CsPt2Al (I-42d), (100) surface by DFT (r2SCAN) (remark: perhaps lowered by a distortion) → specific surface energy 0.1 J/m²